DFT results

formula, symmetry, case, theory, remark, result
Pt4Pd, Immm, -, r2SCAN, -, states at the Fermi level per eV per atom of its element (Pd 4d) 1.34; states at the Fermi level per eV per atom of its element (Pt 5d) 1.58
monoclinic Ga2Se3, -, "arsenic incorporated on the selenium sublattice, Wyck. 4a, frac. coords. 0.16 0.08 0.38", r2SCAN with HSE06 band edges, further charges may be stable, zero phonon line (electron capture at charge 0) 1.49 eV; relaxation energy (electron capture at charge 0) 0.51 eV; mean phonon energy (electron capture at charge 0) 18 meV; lower bound on the Huang Rhys factor (electron capture at charge 0) 27.9; classical barrier to nonradiative capture (electron capture at charge 0) 0.48 eV; emission peak if radiative (electron capture at charge 0) 0.99 eV
AgCu3Cl4, I-42m, "under biaxial strain of +1.6% in the (001) plane, other dimensions fixed", PBEsol, -, lowest optical phonon at the zone centre (negative if imaginary) 26.29 cm⁻¹
tetragonal TlSe(100) covered by tetragonal Ni2B(110), -, -, r2SCAN+rVV10, this method failed a lab check: work of separation, work of separation 2.04 J/m²